First-principles data

Calculations on HfZrSiGeO₈ [I4̄, tetragonal] with DFT-r2SCAN yield a formation energy per atom of -3.09 eV atom⁻¹.